{"compound": "MgCd2Zn3Te6", "space_group": "Cm, No. 8", "method": "PET-OMat-S (machine-learned potential)", "unit-cell volume (Z = 2) [Å³]": 781.9}